DFT results

At the r²SCAN with HSE06 band edges level, a substitutional oxygen impurity at the sulfur site in monoclinic FeSbS (space group P21/c, monoclinic) (optimal growth conditions for forming the defect) shows a formation energy for EF in the middle of the band gap of 1.91 eV.
At the r²SCAN+rVV10 with HSE06 band edges level, a substitutional tellurium impurity at the antimony site in monoclinic diantimony triselenide (space group C2/m, monoclinic) (4i, frac. coords. 0.3 0 0.86, growth conditions minimizing the defect's E_form) (remark: further charges may be stable) shows a formation energy for EF in the middle of the band gap of 0.41 eV.
At the r²SCAN+rVV10 with HSE06 band edges level, N on Te's site in CsAg5Te3 (space group P42/mnm) (site 8i at 0.18 0.61 0, in the growth that favours it most) (remark: further charges may be stable) shows a formation energy for EF in the middle of the band gap of 4.74 eV.
According to r²SCAN+rVV10 with HSE06 band edges, Ni on As's site in α-As2Te3 (space group C2/m) (site 4i at 0.29 0 0.86, in the growth that favours it most) has a formation energy for EF in the middle of the band gap of 0.81 eV.
At the r²SCAN with HSE06 band edges level, Li on Mg's site in Mg5SeS4 (space group I4/mmm) (site 2a at 0 0 0, in the growth that favours it most) (remark: further charges may be stable) shows a formation energy for EF in the middle of the band gap of -0.27 eV.
At the r²SCAN with HSE06 band edges level, Co on Ag's site in AgNO3 (space group R3c) (in equilibrium with the phases into which the crystal would decompose) (remark: further charges may be stable) shows a formation energy for EF in the middle of the band gap of 2.47 eV.
At the r²SCAN+rVV10 with HSE06 band edges level, antisite thallium on the selenium sublattice in cubic Tl3VSe4 (space group I-43m, cubic) (optimal growth conditions for forming the defect) shows a formation energy for EF in the middle of the band gap of 1.49 eV.
At the r²SCAN+rVV10 with HSE06 band edges level, a substitutional iron impurity at the indium site in cubic In7AlP8 (space group F-43m, cubic) (lattice site 4a (0 0 0), growth environment most favourable for its incorporation) shows a formation energy for EF in the middle of the band gap of 1.46 eV.
According to r²SCAN+rVV10 with HSE06 band edges, antisite arsenic on the antimony sublattice in tetragonal Al2SbAs (space group P-4m2, tetragonal) (optimal growth conditions for forming the defect) (remark: Its formation energy is below zero at every Fermi level, so either the crystal takes up this defect in bulk, or a competing phase that would limit it isn't listed) has a formation energy for EF in the middle of the band gap of -0.12 eV.
At the r²SCAN+rVV10 with HSE06 band edges level, a substitutional aluminum impurity at the magnesium site in rhombohedral MgZnSe2 (space group R3m, rhombohedral) (optimal growth conditions for forming the defect) shows a formation energy for EF in the middle of the band gap of -0.59 eV.
According to r²SCAN with HSE06 band edges, a substitutional silicon impurity at the gallium site in cubic InGa3N4 (space group P-43m, cubic) (μi fixed by the host's decomposition phases) (remark: further charges may be stable) has a formation energy for EF in the middle of the band gap of -0.53 eV.